First-principles data

* orthorhombic La3SbS6 (#36): r2SCAN+rVV10 formation energy per atom -1.94 eV per atom
* 3R-cuprous chromite, temperature: 300, grain: 20, mass of: O, mass: 27.0: Boltzmann equation in r2SCAN+U, with O's mass set to 27 (remark: without scattering by spins) lattice thermal conductivity along the b axis at 300 K (BTE, r2SCAN+U) with the atomic mass of one element modified 53.03 W/(m K), phonon thermal conductivity in the c direction at 300 K from the BTE with r2SCAN+U force constants and an artificial mass for one element 58.41 W/(m K), directionally averaged κ_L (300 K, 20 nm grains, r²SCAN+U phonon BTE, one element's mass modified) 14.55 W/(m K)
* GaAlS3 (Cmc21): r2SCAN+rVV10 formation energy relative to the convex hull 5 meV per atom, cohesive energy (E_coh) 4.24 eV per atom, density 3.28 g/cm^3
* monoclinic NiCo3Rh8Mo4 (#8): MACE-MPA-0 (machine-learned potential) cell volume per atom 13.6 Å^3/atom